DFT results

formula & space group & functional & volume of the conventional unit cell [Å³] & number of atoms in the cell & volume per atom [Å³] \\
\hline
Zr₃Bi & P6₃/mmc & GGA-PBEsol & 177.8 & 8 & 22.22 \\